| compound | symmetry | case | functional | remark | result |
|---|---|---|---|---|---|
| rhombohedral Sb2Te3 | R-3m | on the r2SCAN+rVV10 structure | HSE06 | - | calculated direct band gap 0.43 eV |
| CoHfAs | Pnma | - | r²SCAN + spin-orbit coupling | The undoped crystal's own electrons and holes change the coefficient by 10 μV/K or more up to 10²¹ per cm³ at 300 K, up to 10²¹ at 600 K and up to 10²¹ at 900 K, and the second set's often at heavier doping and lower temperature too. Those values, of which some even have their sign reversed, hang on the overlap, and on giving electrons and holes the same relaxation time. r2SCAN can close a real gap. HSE06 gives these bands no gap | intrinsic Seebeck coefficient at room temperature -33 μV/K; intrinsic Seebeck coefficient at 600 K -43 μV/K; intrinsic Seebeck coefficient at 900 K -44 μV/K |
| Na2LiBe2H7 | P-421m | - | r2SCAN | - | B/G 1.53; P-wave velocity V_P 6.97 km/s; shear wave velocity 4.12 km/s; mean sound velocity v_m 4.56 km/s; T_Debye 628 K; minimal lattice thermal conductivity (k_min) 1.8 W/m·K |
| zinc-blende silicon carbide | - | complex formed by a boron substitutional on silicon and a boron substitutional on silicon | r2SCAN | - | acceptor level (0/−) above E_v 0.66 eV; double acceptor level (−/2−) above E_v 0.89 eV |
| AuFr5PoO2 | P4/mmm | - | r²SCAN+rVV10 | - | formation energy -1.09 eV atom⁻¹ |
| ScSbSeTe2 | - | arsenic substitutional on selenium in a sheet, 1 out of 4 | PBEsol | doubtful | E_vac − E_F 5.09 eV |
| BiSr2K3O6 | C2/m | - | r2SCAN | - | energy above hull (E_hull) 0.0 meV/atom; atomization energy per atom 4.12 eV atom⁻¹; volumetric mass density 4.79 g/cc; ΔH_f (incl. SOC) -1.956 eV atom⁻¹ |
| pyrochlore lead antimonate | - | - | r2SCAN | - | nearest-neighbour Sb–O distance 2.02 Å; nearest-neighbour Pb–O distance 2.32 Å |
| Sb2Se3 | Fdd2 | electrons | HSE06 + spin-orbit coupling | - | Seebeck coefficient at 600 K and a carrier concentration of 1e+18 cm⁻³ -338 μV/K; Seebeck coefficient at 600 K and a carrier concentration of 1e+19 cm⁻³ -264 μV/K; Seebeck coefficient at 600 K and a carrier concentration of 1e+20 cm⁻³ -150 μV/K; Seebeck coefficient at 600 K and a carrier concentration of 1e+21 cm⁻³ -63 μV/K |
| AgTiB | P-3m1 | - | r2SCAN | - | imaginary part of the interband dielectric function at 0.5 eV 83; imaginary part of the interband dielectric function at 0.75 eV 84; imaginary part of the interband dielectric function at 1 eV 50; imaginary part of the interband dielectric function at 1.25 eV 35; imaginary part of the interband dielectric function at 1.5 eV 26; imaginary part of the interband dielectric function at 2 eV 11 |
| BiGeTe3 | P-31m | As on Te's site | HSE06 | - | acceptor level (0/−) above E_v 0.01 eV; acceptor level (0/−) below E_c 0.74 eV |
| V3NbMn2O12 | P1 | - | r²SCAN+U | - | largest local spin moment inside an integration sphere 4.13 μB |